Calculated properties

When a neutral N vacancy defect in Ba3WN4 [Pbca] (8c site (0.07, 0.02, 0.35), under N-rich conditions) is calculated with r²SCAN, the E_f (unrelaxed) is 3.80 eV and the change in total magnetization is 1 μB. When a neutral Au vacancy in L10 CuAu [P4/mmm] (Au-rich) is calculated with r²SCAN, the E_f (unrelaxed) is 1.27 eV. We ran r²SCAN on a neutral Ba vacancy in BaAu3Ge [P4/nmm] (Ba-rich) and found that its E_f (unrelaxed) is 3.56 eV. We ran r²SCAN on a neutral Al vacancy defect in CrB-type ZrAl [Cmcm] (μ_Al at the Al-rich limit) and found that its E_f (unrelaxed) is 3.03 eV.